Formula, Theory, Remark, Result, experiment
Si0.75Ge0.25/Si on Si0.75Ge0.25(001), HSE06 with spin–orbit coupling, -, conduction band offset E_c(second layer) − E_c(first layer) -0.202 eV; valence band offset E_v(first layer) − E_v(second layer) 0.143 eV; computed band gap of the first layer 1.020 eV; computed band gap of the second layer 0.961 eV, "the interface of Si with Si0.75Ge0.25: conduction band offset = 0 eV (in size, film, strained, on unstrained Si (y = 0), error 60 meV, in situ x-ray photoemission); the interface of Si0.75Ge0.25 with Si: valence band offset = 0.13 eV (Si0.75Ge0.25's edge is the higher)"
"In0.25Ga0.75As0.3125Sb0.6875/AlGaSb (Al content 18.75%) heterojunction, coherently strained to (001)-oriented GaSb", HSE06 with spin–orbit coupling, -, conduction band offset E_c(second layer) − E_c(first layer) 0.507 eV; valence band offset E_v(first layer) − E_v(second layer) -0.005 eV; computed band gap of the first layer 0.297 eV; computed band gap of the second layer 0.800 eV, -
"SrZr0.75Hf0.25O3/BaZrO3 heterojunction, coherently strained to (001)-oriented SrZr0.75Hf0.25O3", a dielectric-dependent hybrid with spin–orbit coupling, this method failed a lab check: barrier for electrons, conduction band offset E_c(second layer) − E_c(first layer) -0.618 eV, -
"InAsP (P content 18.75%)/InAs heterojunction, coherently strained to (001)-oriented InAs", HSE06 with spin–orbit coupling, -, conduction band offset E_c(second layer) − E_c(first layer) -0.083 eV; valence band offset E_v(first layer) − E_v(second layer) -0.046 eV; computed band gap of the first layer 0.429 eV; computed band gap of the second layer 0.300 eV, -
"Hg0.3125Zn0.6875Se0.875Te0.125/ZnTe heterojunction, coherently strained to (001)-oriented ZnTe", HSE06 with spin–orbit coupling, -, conduction band offset E_c(second layer) − E_c(first layer) 1.318 eV; valence band offset E_v(first layer) − E_v(second layer) -0.245 eV; computed band gap of the first layer 0.916 eV; computed band gap of the second layer 1.989 eV, -
"AlGaN (Al content 68.75%)/AlN heterojunction, coherently strained to (0001)-oriented AlN", HSE06 with spin–orbit coupling, -, conduction band offset E_c(second layer) − E_c(first layer) 0.560 eV; computed band gap of the first layer 4.80 eV; computed band gap of the second layer 5.64 eV, -
In0.5625Ga0.4375Sb/In0.9375Al0.0625Sb on InAs0.0625Sb0.9375(001), HSE06 with spin–orbit coupling, a layer has next to no gap, conduction band offset E_c(second layer) − E_c(first layer) 0.167 eV; valence band offset E_v(first layer) − E_v(second layer) 0.127 eV; computed band gap of the first layer -0.100 eV; computed band gap of the second layer 0.195 eV, -
"In0.1875Al0.3125Ga0.5As/In0.5625Al0.1875Ga0.25As heterojunction, coherently strained to (001)-oriented In0.1875Al0.3125Ga0.5As", HSE06 with spin–orbit coupling, -, conduction band offset E_c(second layer) − E_c(first layer) -0.366 eV; valence band offset E_v(first layer) − E_v(second layer) -0.189 eV; computed band gap of the first layer 1.49 eV; computed band gap of the second layer 0.932 eV, -
"In0.8125Al0.1875As0.5P0.5/InAsP (P content 43.75%) heterojunction, coherently strained to (001)-oriented InP", HSE06 with spin–orbit coupling, -, conduction band offset E_c(second layer) − E_c(first layer) -0.286 eV; valence band offset E_v(first layer) − E_v(second layer) -0.193 eV; computed band gap of the first layer 1.245 eV; computed band gap of the second layer 0.767 eV, -
"β-Al0.5In0.25Ga1.25O3/β-(Al0.125Ga0.875)2O3 heterojunction, coherently strained to (001)-oriented β-In0.25Ga1.75O3", a dielectric-dependent hybrid with spin–orbit coupling, -, conduction band offset E_c(second layer) − E_c(first layer) -0.054 eV; computed band gap of the first layer 4.977 eV; computed band gap of the second layer 4.956 eV, -
In0.25Ga0.75N/In0.25Al0.125Ga0.625N on ZnO(10−10), HSE06 with spin–orbit coupling, -, conduction band offset E_c(second layer) − E_c(first layer) 0.113 eV; computed band gap of the first layer 2.42 eV; computed band gap of the second layer 2.53 eV, -
"InAlAs (In content 43.75%)/InP heterojunction, coherently strained to (110)-oriented InP", HSE06 with spin–orbit coupling, -, conduction band offset E_c(second layer) − E_c(first layer) -0.287 eV; valence band offset E_v(first layer) − E_v(second layer) 0.174 eV; computed band gap of the first layer 1.50 eV; computed band gap of the second layer 1.38 eV, -
Al0.3125Ga0.6875Sb/In0.4375Ga0.5625As0.75Sb0.25 on InAs(001), HSE06 with spin–orbit coupling, -, conduction band offset E_c(second layer) − E_c(first layer) -1.035 eV; computed band gap of the first layer 0.996 eV, -
"GaSb/AlSb heterojunction, coherently strained to (001)-oriented InAs0.625Sb0.375", HSE06 with spin–orbit coupling, -, conduction band offset E_c(second layer) − E_c(first layer) 0.596 eV; valence band offset E_v(first layer) − E_v(second layer) 0.521 eV; computed band gap of the first layer 0.268 eV; computed band gap of the second layer 1.39 eV, "the interface of GaSb with AlSb: conduction band offset = 0.487 eV (AlSb's edge is the higher, 300 K), valence band offset = 0.42 eV (in size, AlSb grown on GaSb)"
"InAs/Al0.625Ga0.375As0.5Sb0.5 heterojunction, coherently strained to (001)-oriented InP", HSE06 with spin–orbit coupling, -, conduction band offset E_c(second layer) − E_c(first layer) 1.205 eV; valence band offset E_v(first layer) − E_v(second layer) 0.034 eV; computed band gap of the first layer 0.319 eV; computed band gap of the second layer 1.558 eV, -
"ZnCdSe (Zn content 37.5%)/Cd0.6875Mg0.3125S0.625Se0.375 heterojunction, coherently strained to (001)-oriented InP", HSE06 with spin–orbit coupling, -, conduction band offset E_c(second layer) − E_c(first layer) 0.194 eV; valence band offset E_v(first layer) − E_v(second layer) 0.494 eV; computed band gap of the first layer 1.62 eV; computed band gap of the second layer 2.31 eV, -